Q: What does EAM (force field) give for Ag₂Cu₃Pd₂ (#8)?
A: The isotropic aggregate VS is 1.822 km s⁻¹ and the Debye temperature (elastic) is 252.1 K.

Q: What does HSE06 give for GaLa₄Mg₂N₂Tl (#139)?
A: The isotropic aggregate VS is 2.752 km s⁻¹ and the Debye temperature (elastic) is 317.7 K.

Q: What does PBEsol give for ordered ScAs₀.₅Sb₀.₅ (#123)?
A: The isotropic aggregate VS is 2.928 km s⁻¹ and the Debye temperature (elastic) is 344.4 K.

Q: What does HSE06 give for LaScSi₂ (#38)?
A: The isotropic aggregate VS is 3.303 km s⁻¹ and the Debye temperature (elastic) is 388.9 K.

Task: estimate the PBEsol result for Ba4LiAg3Cu4As8 (I-42m).
Answer: isotropic aggregate VS 2.324 km s⁻¹ and Debye temperature (elastic) 281.7 K

Task: estimate the PBEsol result for Co₂Fe₂Ga₂NiPt (#115).
Answer: isotropic aggregate VS 2.747 km s⁻¹ and Debye temperature (elastic) 401.1 K

Q: What does PET-MAD-S 1.6+D3(BJ) (machine-learned potential) give for AsAt₂Cd₄P (#82)?
A: The isotropic aggregate VS is 1.207 km s⁻¹ and the Debye temperature (elastic) is 126.0 K.

Q: What does PBEsol give for CsKMgPb (Amm2)?
A: The isotropic aggregate VS is 1.169 km s⁻¹ and the Debye temperature (elastic) is 110.7 K.

Task: estimate the HISS result for Hf4Ni4AlGaSb2 (I-4).
Answer: isotropic aggregate VS 3.041 km s⁻¹ and Debye temperature (elastic) 386.0 K

Q: What does PET-OMat-S (machine-learned potential) give for Sc8Co3Au3Cu2 (I4/mmm)?
A: The isotropic aggregate VS is 2.139 km s⁻¹ and the Debye temperature (elastic) is 275.3 K.

Q: What does r2SCAN give for AgAuLa₃ (#63)?
A: The isotropic aggregate VS is 1.479 km s⁻¹ and the Debye temperature (elastic) is 159.8 K.

Task: estimate the MACE-MPA-0 (machine-learned potential) result for CoFeGaRu (#111).
Answer: isotropic aggregate VS 3.089 km s⁻¹ and Debye temperature (elastic) 439.5 K

As measured, Pb0.50Sn0.50Te (alloy, NaCl type, Fm-3m) has a Debye temperature of 181.7 K (6.8e+19 carriers per cm³, from elastic constants).
Q: What does PBEsol give for PbSnTe₂ (#123)?
A: The isotropic aggregate VS is 1.970 km s⁻¹ and the Debye temperature (elastic) is 204.4 K.

Task: estimate the PBEsol result for Pb₃SnTe₄ (#221).
Answer: isotropic aggregate VS 1.882 km s⁻¹ and Debye temperature (elastic) 194.2 K

Q: What does MACE-MPA-0 (machine-learned potential) give for Ni3Pd3InSn (Pm)?
A: The isotropic aggregate VS is 2.106 km s⁻¹ and the Debye temperature (elastic) is 286.9 K.

Q: What does PBEsol give for Ca₄CdSrTe₆ (#12)?
A: The isotropic aggregate VS is 2.128 km s⁻¹ and the Debye temperature (elastic) is 223.4 K.